First-principles data

formula & symmetry & theory & N(E$_F$) including spin-orbit coupling [per eV per atom] \\
\hline
Au$_2$AgIn & No. 59 & r2SCAN & 0.29 \\
ordered HfSb$_{0.5}$As$_{0.25}$P$_{0.25}$ & No. 164 & r2SCAN & 0.22 \\